Computed values

Pm-3m Ba3SnO(111) on C2/c ZrMo2O8(20-1) | r2SCAN+rVV10 with HSE06 band edges (remark: this method failed a lab check: a barrier's change between two metals on one substrate) | electron Schottky barrier 0.38 eV | hole Schottky barrier 3.95 eV
Ru2B3/ZnO(000-1) | r2SCAN with HSE06 band edges (remark: this method failed its lab check) | electron Schottky barrier -0.10 eV | hole Schottky barrier 2.60 eV
Mo3Te4(01-12) on top of trigonal La2O3(0001) | r2SCAN+rVV10 with HSE06 band edges (remark: this method failed a lab check: a barrier's change between two metals on one substrate) | electron Schottky barrier 3.20 eV | hole Schottky barrier 2.08 eV
ScAl3 on AlN(000-1) | r2SCAN with HSE06 band edges (remark: this method failed its lab check) | electron Schottky barrier 2.12 eV | hole Schottky barrier 3.49 eV
Pt5Ga3/Ge(110) | r2SCAN with HSE06 band edges (remark: this method failed its lab check) | electron Schottky barrier 0.69 eV | hole Schottky barrier -0.03 eV
Fe4N(100) on top of CaTiO3(010) | r2SCAN+rVV10 with HSE06 band edges (remark: this method failed a lab check: a barrier's change between two metals on one substrate) | electron Schottky barrier 0.590 eV | hole Schottky barrier 3.34 eV
NiAs/AlGaN2(000-1) | r2SCAN with HSE06 band edges (remark: this method failed its lab check) | electron Schottky barrier 2.86 eV | hole Schottky barrier 1.32 eV
Mg(0001)–monolayer WSi2N4 interface | r2SCAN+rVV10 with HSE06 band edges (remark: this method failed a lab check: a barrier's change between two contacts, against spectra) | electron Schottky barrier 0.737 eV | hole Schottky barrier 1.957 eV
Pbcn W2C(101) on P-3m1 La2O3(01-11) | r2SCAN+rVV10 with HSE06 band edges (remark: this method failed a lab check: a barrier's change between two metals on one substrate) | electron Schottky barrier 1.50 eV | hole Schottky barrier 3.77 eV
Y3Si5/ZnSe(001) | r2SCAN with HSE06 band edges (remark: this method failed a lab check: a barrier's change between two contacts on one III–V crystal; this method failed a lab check: a barrier's change between two nitrides or other such compounds on Si or Ge) | electron Schottky barrier 0.692 eV | hole Schottky barrier 1.60 eV
Fe3O4(100) on top of orthorhombic BaTiO3(100) | r2SCAN+rVV10 with HSE06 band edges (remark: this method failed a lab check: a barrier's change between two metals on one substrate) | electron Schottky barrier 0.258 eV | hole Schottky barrier 3.26 eV
InBi/CdTe(001) | r2SCAN with HSE06 band edges (remark: this method failed its lab check) | electron Schottky barrier -0.33 eV | hole Schottky barrier 1.58 eV
ZrFe2/Si(100) | r2SCAN with HSE06 band edges (remark: this method failed its lab check) | electron Schottky barrier 0.56 eV | hole Schottky barrier 0.56 eV
film of Re(0001) on ZnF2(110) | r2SCAN+rVV10 with HSE06 band edges | electron Schottky barrier 1.96 eV
Ag(100) on top of SrSnO3(010) | r2SCAN+rVV10 with HSE06 band edges (remark: this method failed a lab check: a barrier's change between two metals on one substrate) | electron Schottky barrier 0.846 eV | hole Schottky barrier 2.73 eV
P4/mmm FePt(100) on Cmcm Al2TiO5(011) | r2SCAN+rVV10 with HSE06 band edges (remark: this method failed a lab check: a barrier's change between two metals on one substrate) | electron Schottky barrier 0.61 eV | hole Schottky barrier 4.11 eV
LaPd3/4H-SiC(0001) | r2SCAN with HSE06 band edges (remark: this method failed its lab check) | electron Schottky barrier 1.03 eV | hole Schottky barrier 2.11 eV
Zr9S2(101) on top of CaMg2Sb2(0001) | r2SCAN+rVV10 with HSE06 band edges (remark: this method failed a lab check: a barrier's change between two metals on one substrate) | electron Schottky barrier 0.402 eV | hole Schottky barrier 0.772 eV
ScPt(110) on top of AlInP2(112) [zincblende (110)] | r2SCAN+rVV10 with HSE06 band edges (remark: this method failed a lab check: a barrier's change between two metals on one substrate) | electron Schottky barrier 0.67 eV | hole Schottky barrier 1.51 eV
FeB4 on AlN(000-1) | r2SCAN with HSE06 band edges (remark: this method failed its lab check) | electron Schottky barrier 0.96 eV | hole Schottky barrier 4.65 eV
Ti2AlC(0001) on top of ScPtSb(110) | r2SCAN+rVV10 with HSE06 band edges (remark: this method failed a lab check: a barrier's change between two metals on one substrate) | electron Schottky barrier 0.674 eV | hole Schottky barrier 0.103 eV
amorphous BeO–InP interface | r2SCAN with hybrid band edges (remark: a learned potential made the glass; this method failed its lab check) | conduction-edge offset (insulator minus the semiconductor) 4.025 eV | valence-edge offset (barrier for holes from the semiconductor into the insulator) 2.981 eV
YB12(111) on top of SrIn2P2(0001) | r2SCAN+rVV10 with HSE06 band edges (remark: this method failed a lab check: a barrier's change between two metals on one substrate) | electron Schottky barrier 1.15 eV | hole Schottky barrier -0.149 eV
C49-TiSi2/In2AsP(001) | r2SCAN with HSE06 band edges (remark: this method failed a lab check: a barrier's change between two contacts on one III–V crystal; this method failed a lab check: a barrier's change between two nitrides or other such compounds on Si or Ge) | electron Schottky barrier -0.02 eV | hole Schottky barrier 0.78 eV
ZrN(100) on top of Zn3P2(001) | r2SCAN+rVV10 with HSE06 band edges (remark: this method failed a lab check: a barrier's change between two metals on one substrate) | electron Schottky barrier 0.88 eV | hole Schottky barrier 0.29 eV
Gd/CdTe(110) | r2SCAN with HSE06 band edges (remark: this method failed a lab check: a barrier's change between two contacts on one III–V crystal; this method failed a lab check: a barrier's change between two nitrides or other such compounds on Si or Ge; 4f levels left out) | electron Schottky barrier -0.10 eV | hole Schottky barrier 1.35 eV
ScRu on InAlAs2(001) | r2SCAN with HSE06 band edges (remark: this method failed its lab check) | electron Schottky barrier 0.38 eV | hole Schottky barrier 0.98 eV
Mg(10-11) on top of cubic La2O3(110) | r2SCAN+rVV10 with HSE06 band edges (remark: this method failed a lab check: a barrier's change between two metals on one substrate) | electron Schottky barrier 1.21 eV | hole Schottky barrier 3.70 eV
Pd(111) on MgO(001) (rock salt structure) | r2SCAN+rVV10 with HSE06 band edges | electron Schottky barrier 4.24 eV
I4/mmm MoSi2(001) on I41/a ZrGeO4(001) | r2SCAN+rVV10 with HSE06 band edges (remark: this method failed a lab check: a barrier's change between two metals on one substrate) | electron Schottky barrier 1.67 eV | hole Schottky barrier 4.16 eV
Ti3Rh5/SiGe(100) | r2SCAN with HSE06 band edges (remark: this method failed its lab check) | electron Schottky barrier 0.67 eV | hole Schottky barrier 0.36 eV
MoN(11-20) on top of trigonal GeO2(10-10) | r2SCAN+rVV10 with HSE06 band edges (remark: this method failed a lab check: a barrier's change between two metals on one substrate) | electron Schottky barrier 0.89 eV | hole Schottky barrier 4.54 eV